Simulation summary

[r2SCAN with HSE06 band edges] film of crystalline WZrN2 on amorphous Al2O3 (remark: a learned potential made the glass; doubtful): hole barrier = 3.855 eV
[r2SCAN+rVV10 with HSE06 band edges] P63/mmc Ti2AlC(0001) on Cmcm TlI(010) (remark: this method failed a lab check: a barrier's change between two metals on one substrate): hole barrier = 1.12 eV
[r2SCAN with HSE06 band edges] film of PtTl on amorphous HfO2 (remark: a learned potential made the glass; doubtful): hole barrier = 3.635 eV
[r2SCAN with HSE06 band edges] film of crystalline HfAlC2 on amorphous ZrO2, interfacial oxygen 2 nm⁻² (remark: a learned potential made the glass; doubtful): hole barrier = 4.367 eV
[r2SCAN with HSE06 band edges] film of Al on amorphous HfO2 (remark: a learned potential made the glass; doubtful): hole barrier = 4.463 eV
[r2SCAN with HSE06 band edges] film of crystalline MoPt on amorphous HfSiO4, interfacial oxygen 4.5 nm⁻² (remark: a learned potential made the glass; doubtful): hole barrier = 3.674 eV
[r2SCAN+rVV10 with HSE06 band edges] single-layer BiOI supported on ZrSiS (remark: this method failed a lab check: a barrier's change between two contacts, against spectra): hole barrier = 2.027 eV
[r2SCAN with hybrid band edges] 4H-SiC/amorphous Hf0.7Y0.3O1.85 interface (remark: a learned potential made the glass): hole barrier = 2.326 eV
[r2SCAN with HSE06 band edges] film of RuZr on amorphous Al2O3 (remark: a learned potential made the glass; doubtful): hole barrier = 4.701 eV
[r2SCAN with hybrid band edges] GaN/amorphous HfO1.22N0.52 interface (remark: a learned potential made the glass): hole barrier = 0.183 eV
[r2SCAN with hybrid band edges] amorphous B0.7Sc0.3O0.91N0.39 on GaN (remark: a learned potential made the glass): hole barrier = 0.135 eV
[r2SCAN with HSE06 band edges] crystalline Ru3Ag on amorphous ZrO2 (remark: a learned potential made the glass; doubtful): hole barrier = 3.501 eV
[r2SCAN with HSE06 band edges] film of crystalline Pd3W on amorphous HfSiO4, interfacial oxygen 4.5 nm⁻² (remark: a learned potential made the glass; doubtful): hole barrier = 3.229 eV
[r2SCAN with hybrid band edges] 4H-SiC/amorphous Zr0.8Ga0.2O1.9 interface (remark: a learned potential made the glass): hole barrier = 2.088 eV
[r2SCAN with HSE06 band edges] film of La3Pt on amorphous Al2O3 (remark: a learned potential made the glass; doubtful): hole barrier = 4.96 eV
[r2SCAN with HSE06 band edges] film of crystalline Mo3Pt on amorphous HfO2 (remark: a learned potential made the glass; doubtful): hole barrier = 3.827 eV
[r2SCAN with HSE06 band edges] film of crystalline Ti3VC4 on amorphous ZrO2 (remark: a learned potential made the glass; doubtful): hole barrier = 3.462 eV
[r2SCAN with HSE06 band edges] Co3Sb on amorphous HfO2 (remark: a learned potential made the glass; doubtful): hole barrier = 3.226 eV
[r2SCAN with HSE06 band edges] film of crystalline V3Pt on amorphous Al2O3, interfacial oxygen 2 nm⁻² (remark: a learned potential made the glass; doubtful): hole barrier = 4.374 eV
[r2SCAN with hybrid band edges] GaN/amorphous Zr0.9Si0.1O2 interface (remark: a learned potential made the glass): hole barrier = 1.16 eV
[r2SCAN with HSE06 band edges] film of crystalline W3AlN4 on amorphous Al2O3 (remark: a learned potential made the glass; doubtful): hole barrier = 4.148 eV
[r2SCAN with HSE06 band edges] film of largely disordered BaRu on amorphous ZrO2, interfacial oxygen 2 nm⁻² (remark: a learned potential made the glass; doubtful): hole barrier = 4.299 eV
[r2SCAN with hybrid band edges] Si(001)/amorphous LaLuO3 interface (remark: a learned potential made the glass; this method failed its lab check): hole barrier = 2.18 eV, photoemission threshold = 3.12 eV [experiment: the interface of Si with LaLuO3 (amorphous): valence band offset 2.1 eV (Si's edge is the higher, film, internal photoemission and photoconductivity)]
[r2SCAN with hybrid band edges] 4H-SiC/amorphous La0.8Be0.2O1.4 interface (remark: a learned potential made the glass): hole barrier = 1.788 eV